compound	symmetry	functional	result
Sc2BiSb	P-6m2	r2SCAN meta-GGA	unit cell volume (16 atoms) 426.1 Å³; volume per atom 26.63 Å³
WTaC	Cm	PET-OMat-S (machine-learned potential)	unit cell volume 239.0 Å³; number of formula units Z 6
PtMoTe4	P-3m1	rVV10	unit cell volume 162.4 Å³; number of atoms in the cell 6; volume per atom 27.07 Å³
HgZn3S2Se2	C2	r2SCAN meta-GGA	unit cell volume 360.9 Å³; number of atoms in the cell 16
PbCsClBr2	P4/mmm	PBE+D3	unit cell volume 201.5 Å³; number of atoms in the cell 5
Zn2Cu3Ta	P4/mmm	r2SCAN+SOC	unit cell volume (6 atoms) 79.35 Å³; volume per atom 13.23 Å³
zinc blende aluminum arsenide	F-43m	GGA-PBEsol	unit cell volume (8 atoms) 183.7 Å³; volume per atom 22.97 Å³
InSc2S	R3m	GGA-PBEsol	unit cell volume (hexagonal axes) 243.4 Å³; number of atoms in the cell 12